Calculated properties

According to DFT (r2SCAN), Rb2K2OsO4 (C2/m) has a magnetic moment of 0.00 μB/atom. According to r2SCAN+rVV10, WSeS (P-3m1) (600 K) has a median free path (heat carriers) of 130 nm, a median speed (heat carriers) of 2.7 km/s and a median lifetime (heat carriers) of 33 ps. According to DFT (r2SCAN), YbNbF7 (P21/m) has an electrons per atom (filled shells, Yb 5d) of 0.8, a band centre from the Fermi level (filled shells, Yb 5d) of -6.99 eV, an electrons per atom (filled shells, Yb 4f) of 13.3, a band centre from the Fermi level (filled shells, Yb 4f) of -1.20 eV, an electrons per atom (filled shells, Nb 4d) of 2.3 and a band centre from the Fermi level (filled shells, Nb 4d) of -7.30 eV. At the DFT (r2SCAN) level, Mg3Ru2RhSn3 (P-62m) shows a states at the Fermi level of 0.48 per eV per atom. At the DFT (r2SCAN) level, Ba4Ti3O10 (Fmm2) shows a strongest infrared line of 226 cm-1, a strongest infrared line's intensity of 4207 km/mol, a total infrared intensity of 24932 km/mol and a highest polar longitudinal frequency of 675 cm-1. According to DFT (LDA), gamma′-Ni3Al (Pm-3m) ((110) in-plane biaxial strain of +3.6%) (remark: without LO-TO splitting) has a highest zone-center phonon of 356 cm-1. According to r2SCAN+rVV10, Ba8Au3Zn (R-3m) has a field gradient's asymmetry (Zn) of 0.00. At the BEEF-vdW level, Cs2HgClBr3 (Immm) shows a calculated smallest direct gap of 2.276 eV. According to HSE06+D3, Ca(OH)I (P63mc) has a calculated least direct gap of 4.51 eV, a density of 4.03 g/cm³ and an energy above competing phases of 28 meV/atom. At the DFT (r2SCAN) level, Sr2NiGa2 (C2/m) shows an interband ε2 (3 eV) of 6.9 and an interband ε2 (5 eV) of 3.8. According to HSE06 with spin–orbit coupling, holes in BaTeS2 (Imm2) has a highest power factor over relaxation time (300 K) of 3.7 ×10¹⁰ W/(m K² s), a highest power factor over relaxation time (600 K) of 11 ×10¹⁰ W/(m K² s) and a highest power factor over relaxation time (900 K) of 21 ×10¹⁰ W/(m K² s). At the DFT (r2SCAN) level, CsTl2ZnF5 (I4/mcm) shows a hole mass (in the ab plane) of 1.0 m_e. According to hybrid DFT (HSE06), a Si vacancy defect in zircon-type HfSiO4 (remark: v_Si(+2) can rearrange into a lower defect; the host may rearrange around v_Si(+2); v_Si can rearrange into a lower defect; shallow levels aren't counted) has a highest stable charge of 2 e. According to DFT (r2SCAN), half-Heusler ZrCoSb (F-43m) has a formation energy of -0.77 eV/atom. At the r2SCAN+rVV10 level, the (0001) CdSnAsP surface (R3m) (top layer Cd, then P) shows a work function of 3.10 eV. According to DFT (r2SCAN), CoIr (P-6m2) has a magnetisation of 1.17 T and a spin polarisation at Fermi level of -43 %.